Calculated properties

We ran r²SCAN on Zn2GdCeAs2O2 (#99) and found that its electron mass (in the ab plane) is 0.32 m_e and its electron mass (along c) is 2.6 m_e.